Calculations on francium yttrium indium chloride (Fr2YInCl6) (Fm-3m, no. 225) with DFT-HSE06 yield a calculated E_g^dir of 4.00 eV, a calculated E_g^SOC of 3.98 eV and a calculated direct band gap with SOC of 3.98 eV.
Calculations on skutterudite Sn3Ir2Se3 with GW (G0W0@r2SCAN) yield a calculated E_g^dir of 1.13 eV, a VBM quasiparticle weight Z of 0.77, a quasiparticle weight at the conduction band minimum of 0.76, a calculated E_g^SOC of 1.15 eV and a calculated direct band gap with SOC of 1.15 eV.